Calculated properties

InGaZnO4 (space group P2/m), N on O's site next to Sn on In's site, an ordered alloy | PBE0 (remark: N_O–Sn_In(+5) may not be converged) | transition level above valence band (+5/+1): 1.27 eV
CdCON₂H₄Cl₂ (space group #2) | DFT-HSE06 | calculated least direct gap: 5.37 eV | calculated band gap with spin-orbit coupling: 5.26 eV